- Al4Sb3P [Imma]: PBEsol unit cell volume (32 atoms) 902.7 Å³, volume per atom 28.21 Å³
- AlSBr [C2/m, #12]: BEEF-vdW cell volume V 360.9 Å³, number of atoms in the cell 12, volume per atom 30.07 Å³
- SnNiFe₂ [F4̄3m, #216]: r2SCAN+rVV10 unit-cell volume 212.7 Å³, number of atoms in the cell 16
- ZnBe₃Se₄ [P4̄3m, #215]: PET-OMat-S (machine-learned potential) unit cell volume 150.9 Å³, number of formula units Z 1
- HfAs₂O₆F₂ [P3̄m1, #164]: SevenNet-0+D3(BJ) (machine-learned potential) unit cell volume 169.9 Å³, number of formula units Z 1
- InAlBi2 [Pmmn]: PBEsol volume of the unit cell 216.5 Å³, number of atoms in the cell 8
- sodium aurate [Cmcm, #63]: HSE06 conventional cell volume (Z = 4) 244.0 Å³
- Tb2CdS4 [Fd-3m]: r²SCAN cell volume V (56 atoms) 1436 Å³, volume per atom 25.64 Å³
- Zn₃Pt₂Sr₄ [C2/m, #12]: r²SCAN unit cell volume (Z = 2) 490.7 Å³, volume per atom 27.26 Å³
- Zn₄STe₃ [R3m, #160]: PBEsol cell volume V (hexagonal axes) 617.0 Å³, number of formula units Z 3
- V₃TiHf₂ [P6₃/mmc, #194]: PBE unit cell volume 202.6 Å³, number of atoms in the cell 12, volume per atom 16.88 Å³
- ordered BaHf₀.₇₅Ti₀.₂₅O₃ [Im3̄m, #229]: r2SCAN+rVV10 volume of the unit cell 559.6 Å³, number of atoms in the cell 40